Computed values

monoclinic Ag2TeS (C2) was studied in r2SCAN, where its D(E_F) with spin-orbit interaction equals 0.34 per eV per atom. Hf2ZrNi2Pt2As4 (Pm) was studied in r2SCAN, where its D(E_F) with spin-orbit interaction equals 0.22 per eV per atom. orthorhombic Sr4PtAu3 (Pmm2) was studied in r2SCAN, where its D(E_F) with spin-orbit interaction equals 0.51 per eV per atom. monoclinic BaIrIn (P2_1/c) was studied in r2SCAN, where its D(E_F) with spin-orbit interaction equals 0.47 per eV per atom. tetragonal Ti2PtIn (P4/mmm) was studied in r2SCAN, where its D(E_F) with spin-orbit interaction equals 0.56 per eV per atom. Ca2Y3Te6 (C2/m) was studied in r²SCAN+rVV10, where its D(E_F) with spin-orbit interaction equals 0.28 per eV per atom. Within r2SCAN, Nb2V2W (Cmcm) is found to have a D(E_F) with spin-orbit interaction of 1.00 per eV per atom and a cohesive energy E_c including the spin-orbit interaction of 5.90 eV/atom. orthorhombic Pd8PtSb2 (Immm) was studied in r2SCAN, where its D(E_F) with spin-orbit interaction equals 0.54 per eV per atom.